Calculated properties

According to MACE-MPA-0 (machine-learned potential), WN (space group P63/mmc) has a cell volume of 39.77 Å³, a number of atoms in the cell of 4 and a volume per atom of 9.943 Å³. According to r2SCAN, G-phase Zr6Co16Si7 has a volume of the conventional unit cell of 1472 Å³ and a number of formula units Z of 4. According to LDA, B2NAs (space group P3m1) has a unit cell volume (4 atoms) of 37.75 Å³. According to r2SCAN+rVV10, NiVTe2 (space group Pmna) has a volume of the unit cell of 350.2 Å³ and a number of formula units Z of 4. At the r2SCAN level, Mg6HgZn3 (space group P63mc) shows a volume of the unit cell of 394.4 Å³ and a number of formula units Z of 2. At the PBEsol level, Cu2CdHfSe2Te2 (space group Fmm2) shows a unit cell volume (Z = 4) of 838.9 Å³. According to HSE06+D3, hexagonal OsB2 has a unit cell volume (Z = 2) of 52.32 Å³ and a volume per atom of 8.720 Å³. According to r2SCAN, AuGe32Si31 (space group P-43m) has a unit cell volume (64 atoms) of 1370 Å³ and a volume per atom of 21.41 Å³. At the PET-OMat-S (machine-learned potential) level, TiVSi2 (space group Immm) shows a cell volume V (8 atoms) of 110.6 Å³. At the PET-OMat-S (machine-learned potential) level, Mo11Cr (space group Cmmm) shows a cell volume V of 371.2 Å³, a number of atoms in the cell of 24 and a volume per atom of 15.46 Å³. According to r2SCAN+rVV10, Pb2I3Br (space group R3m) has a conventional cell volume (hexagonal axes) of 722.7 Å³ and a number of formula units Z of 3. According to r2SCAN, Al4As3P (space group P-43m) has a unit cell volume of 178.2 Å³ and a number of formula units Z of 1. At the PBEsol level, Y6SbAs3Se2 (space group C2) shows a unit cell volume of 584.2 Å³, a number of atoms in the cell of 24 and a volume per atom of 24.34 Å³. According to MS2, rock-salt InN (space group Fm-3m) has a unit-cell volume of 99.95 Å³ and a number of formula units Z of 4. At the PBEsol level, half-Heusler TiPtGe (space group F-43m) shows a volume of the unit cell (Z = 4) of 207.4 Å³. According to r2SCAN, Li4Ba4TiB30 (space group P4/m) has a volume of the unit cell (39 atoms) of 395.5 Å³. According to r2SCAN+rVV10, CsI3 (space group Pnma) has a unit cell volume (Z = 4) of 743.0 Å³. According to rev-vdW-DF2, Bi4SeTe5 (space group R-3m) has a cell volume (hexagonal axes) of 1013 Å³ and a number of formula units Z of 3. According to r2SCAN, BaAu2InSn (space group I-4m2) has a cell volume V of 263.0 Å³ and a number of formula units Z of 2. At the HSE06 level, SrMg3SiN4 (space group I41/a) shows a unit cell volume of 1790 Å³, a number of atoms in the cell of 144 and a volume per atom of 12.43 Å³. According to PET-OMAD-S (machine-learned potential), Au2MoO4 (space group Fd-3m) has a conventional cell volume of 811.0 Å³ and a number of atoms in the cell of 56. At the r2SCAN level, Ag4AuCuSn2 (space group Amm2) shows a cell volume V of 292.0 Å³ and a number of atoms in the cell of 16. According to r2SCAN, cubic TiC has a volume of the unit cell of 81.52 Å³ and a number of formula units Z of 4. According to PBEsol, CaHg2Zn2Te5 (space group R3m) has a unit cell volume (hexagonal axes, 30 atoms) of 992.9 Å³.